NiZrS2 (Pnma, no. 62) / DFT (r2SCAN) / energy above hull: 11 meV/atom / cohesive energy: 5.43 eV/atom / states at Fermi level: 0.018 per eV per atom / unenhanced Sommerfeld coefficient: 0.16 mJ/(mol K²) / density: 5.17 g/cm³
GeMoO4 (I41md, no. 109) / r2SCAN+U / vibrational entropy (50 K): 3.0 J/(mol K) / vibrational entropy (100 K): 16.2 J/(mol K) / vibrational entropy (200 K): 54.6 J/(mol K) / vibrational entropy (298 K): 92.4 J/(mol K) / vibrational entropy (600 K): 179.4 J/(mol K) / vibrational entropy (1000 K): 251.4 J/(mol K)
Mg16CoAl12 (Cm, no. 8) / DFT (r2SCAN) / energy above hull: 56 meV/atom / cohesive energy: 2.60 eV/atom / states at Fermi level: 0.35 per eV per atom / unenhanced Sommerfeld coefficient: 24.1 mJ/(mol K²) / density: 2.31 g/cm³
α-tantalum oxide phosphate (TaO(PO4)) / DFT (r2SCAN) / isochoric heat capacity (50 K): 16.1 J/(mol K) / isochoric heat capacity (100 K): 44.8 J/(mol K) / isochoric heat capacity (200 K): 88.2 J/(mol K) / isochoric heat capacity (298 K): 114.1 J/(mol K) / isochoric heat capacity (600 K): 150.5 J/(mol K) / isochoric heat capacity (1000 K): 164.5 J/(mol K)
Hf3VP4 (P3m1, no. 156) / PBEsol+DMFT / electronic heat capacity coefficient γ: 15.648 mJ/(mol K²)
Ga2SeS2 (Imm2, no. 44) / DFT (r2SCAN) / vibrational entropy (50 K): 18.0 J/(mol K) / vibrational entropy (100 K): 52.0 J/(mol K) / vibrational entropy (200 K): 111.0 J/(mol K) / vibrational entropy (298 K): 154.0 J/(mol K) / vibrational entropy (600 K): 236.5 J/(mol K) / vibrational entropy (1000 K): 299.0 J/(mol K)
LaY2Au2Zn2Si4 (Immm, no. 71) / DFT (r2SCAN) / energy above hull: 86 meV/atom / cohesive energy: 4.36 eV/atom / states at Fermi level: 0.32 per eV per atom / unenhanced Sommerfeld coefficient: 8.2 mJ/(mol K²) / density: 7.29 g/cm³ / formation energy with spin-orbit coupling: -0.676 eV/atom
TiAlO3 (R-3, no. 148), biaxially strained by -0.5% in the (0001) plane / PBEsol+DMFT / electronic heat capacity coefficient γ: 21.850 mJ/(mol K²)
FeTaO4 (iron orthotantalate) (P2/c, no. 13) / r2SCAN+U / vibrational entropy (50 K): 5.4 J/(mol K) / vibrational entropy (100 K): 22.8 J/(mol K) / vibrational entropy (200 K): 66.6 J/(mol K) / vibrational entropy (298 K): 106.8 J/(mol K) / vibrational entropy (600 K): 195.6 J/(mol K) / vibrational entropy (1000 K): 268.2 J/(mol K)
Ba6N3Te (P21/m, no. 11) / r2SCAN+rVV10 / energy above hull: 60 meV/atom / cohesive energy: 3.95 eV/atom / states at Fermi level: 0.10 per eV per atom / unenhanced Sommerfeld coefficient: 2.4 mJ/(mol K²) / density: 5.01 g/cm³ / formation energy with spin-orbit coupling: -0.921 eV/atom
Fe3Al5 (P4/mmm, no. 123) / DFT (r2SCAN) / energy above hull: 33 meV/atom / cohesive energy: 4.21 eV/atom / states at Fermi level: 0.31 per eV per atom / unenhanced Sommerfeld coefficient: 5.92 mJ/(mol K²) / density: 5.03 g/cm³
La2Rh3Al (R-3m) / DFT (r2SCAN) / energy above hull: 39 meV/atom / cohesive energy: 5.52 eV/atom / states at Fermi level: 0.37 per eV per atom / unenhanced Sommerfeld coefficient: 5.22 mJ/(mol K²) / density: 8.86 g/cm³